First-principles data

MnCdTe2 (P-3m1)
functional: PBEsol
volume of the unit cell: 100.9 Å³
number of formula units Z: 1

cubic SrVO3 (Pm-3m)
functional: PBEsol
volume of the unit cell: 55.57 Å³
number of atoms in the cell: 5
volume per atom: 11.11 Å³

Ca3In2As4 (Pnnm)
functional: MACE-MPA-0 (machine-learned potential)
volume of the unit cell (Z = 2): 479.3 Å³
volume per atom: 26.63 Å³

Tl<sub>2</sub>TaTi<sub>3</sub>C<sub>2</sub> (P3m1, no. 156)
functional: PBEsol
volume of the unit cell: 120.3 Å³
number of atoms in the cell: 8